According to r2SCAN meta-GGA, TaW [Imma] has a colour CIELAB (L*) of 78, a colour CIELAB (a*) of 1, a colour CIELAB (b*) of 2 and a colour CIELAB (C*) of 2.